Formula; Space group; Theory; Result
CaLaInGa; F-43m; r²SCAN; cell volume (Z = 4) 445.9 Å³
Fe3Pt6Ni2Ag; #12; MACE-MPA-0 (machine-learned potential); cell volume (24 atoms) 343.3 Å³
BaV2O6·H2O; P212121; GGA-PBE; "cell volume 696.0 Å³; number of formula units Z 4"
In2SeS; #31; SevenNet-0 (machine-learned potential); "cell volume 215.3 Å³; number of atoms in the cell 8"
Er2Cu2In; #127; r²SCAN; "cell volume 202.8 Å³; number of atoms in the cell 10"
MgSnO2; P4mm; LDA; cell volume (Z = 1) 66.90 Å³
Hg3H2As2O8; #15; r²SCAN+rVV10; "cell volume 796.2 Å³; number of atoms in the cell 60; volume per atom 13.27 Å³"
NaAgO; #216; GGA-PBE; cell volume (12 atoms) 185.1 Å³
Rb6FeNiO5; #8; PBE+U; cell volume (26 atoms) 604.0 Å³
YWB4; #65; r²SCAN; "cell volume (Z = 4) 254.6 Å³; volume per atom 10.61 Å³"
TbIr2P; #62; r²SCAN; "cell volume 262.4 Å³; number of atoms in the cell 16"
CuAu-ordered InGaSb2; P-4m2; PET-MAD-S 1.6 (machine-learned potential); "cell volume 127.7 Å³; number of formula units Z 1; volume per atom 31.92 Å³"
MgZnGa4O8; #160; r²SCAN; "cell volume (hexagonal axes) 429.1 Å³; number of formula units Z 3; volume per atom 10.22 Å³"
BiB3S6; #14; r²SCAN+rVV10; "cell volume 871.2 Å³; number of formula units Z 4; volume per atom 21.78 Å³"
Bi7SbS12; #6; HSE06+D3; cell volume (20 atoms) 500.3 Å³
NaMg2TcN4; #31; r²SCAN; "cell volume 216.3 Å³; number of atoms in the cell 16; volume per atom 13.52 Å³"
RbBa3O2; Pmmn; r²SCAN; "cell volume (Z = 2) 598.1 Å³; volume per atom 49.84 Å³"
MgScN; #129; r²SCAN; "cell volume 87.90 Å³; number of atoms in the cell 6"
YNiC2; #38; HSEsol; cell volume (Z = 2) 93.84 Å³
fcc cobalt; -; GGA-PBEsol; cell volume (4 atoms) 41.73 Å³
ilmenite TiSnO3; -; r²SCAN+rVV10; cell volume (hexagonal axes, 30 atoms) 455.7 Å³
beta-gold monoselenide; #12; PET-OMAD-S (machine-learned potential); "cell volume (Z = 4) 178.3 Å³; volume per atom 22.29 Å³"
alpha-dysprosium; -; optB86b-vdW; "cell volume 60.92 Å³; number of atoms in the cell 2"
CrIr2; #63; PET-OMat-S (machine-learned potential); "cell volume 162.5 Å³; number of formula units Z 4"
La3Ga5NbO14; #5; r²SCAN; "cell volume (46 atoms) 609.5 Å³; volume per atom 13.25 Å³"
GaGeSb; #164; HSE12s+SOC; cell volume (6 atoms) 162.3 Å³
Na7SbO6; #146; GGA-PBEsol; "cell volume (hexagonal axes) 549.7 Å³; number of formula units Z 3"
Mn4Co5; #139; HSE06; "cell volume 237.1 Å³; number of atoms in the cell 18"
Ti3Sb; #223; GGA-PBEsol; "cell volume 136.4 Å³; number of formula units Z 2"
Hg6ZnS2Se5; #160; GGA-PBEsol; "cell volume (hexagonal axes) 1128 Å³; number of atoms in the cell 42"
Li2OsO4; #2; r²SCAN; "cell volume (14 atoms) 146.4 Å³; volume per atom 10.46 Å³"
Ag3Au3Sb2; #160; GGA-PBEsol; "cell volume (hexagonal axes) 455.4 Å³; number of formula units Z 3; volume per atom 18.98 Å³"